r2SCAN predicts that V2H [C2/m] has a cell volume V (6 atoms) of 56.94 Å³.
HSE06 gives Ag4Co3IrTe8 [R-3m] a cell volume (hexagonal axes, 48 atoms) of 1238 Å³.
r2SCAN predicts that LiLuTe2 [P-3m1] has a unit cell volume of 111.0 Å³ and a number of atoms in the cell of 4.
LDA gives Sc₃Si (scandium silicide) [Pm-3m] a unit cell volume (4 atoms) of 74.04 Å³ and a volume per atom of 18.51 Å³.
PBEsol gives Li₂PtF₆ (lithium platinum fluoride) [Fm-3m] a cell volume V (36 atoms) of 459.5 Å³.
PET-OMat-S (machine-learned potential) predicts that CaAgBi intermetallic [P6₃mc] has a cell volume V of 164.9 Å³ and a number of formula units Z of 2.
r2SCAN predicts that GaAlB2N4 [Cm] has a unit cell volume of 132.9 Å³ and a number of formula units Z of 2.
PBEsol gives RbGaH4 [P4/nmm] a conventional cell volume (Z = 2) of 190.4 Å³ and a volume per atom of 15.87 Å³.
r2SCAN+U predicts that MnFeO₂(OH)₂ [P2₁] has a volume of the conventional unit cell (Z = 2) of 135.4 Å³ and a volume per atom of 8.460 Å³.
r2SCAN predicts that KInO2 [R-3m] has a volume of the unit cell (hexagonal axes) of 174.7 Å³ and a number of atoms in the cell of 12.
r2SCAN+rVV10 gives AsP [C2/m] a volume of the conventional unit cell of 153.6 Å³ and a number of formula units Z of 4.
PET-MAD-S 1.6 (machine-learned potential) predicts that CsCl-type MgPd [Pm-3m] has a cell volume of 31.38 Å³, a number of atoms in the cell of 2 and a volume per atom of 15.69 Å³.
vdW-DF2 gives Ti₃Fe₂Ni intermetallic [P4/mmm] a volume of the unit cell of 82.79 Å³ and a number of formula units Z of 1.
r2SCAN predicts that Ba₃Pb₂Fe₄O₁₁ (barium lead iron oxide) [I4/mmm] has a unit cell volume (Z = 2) of 614.4 Å³ and a volume per atom of 15.36 Å³.
HSE06 predicts that CaSnSeO6 [P312] has a cell volume V of 113.8 Å³ and a number of atoms in the cell of 9.
r2SCAN+rVV10 gives Li2CdTe2 [P3m1] a cell volume V of 130.5 Å³, a number of formula units Z of 1 and a volume per atom of 26.10 Å³.